First-principles data

When YB2C2 (P4/mbm) (on the lattice of LaB2C2) is calculated with r²SCAN, the room-temperature resistivity is 34.1 micro-ohm cm.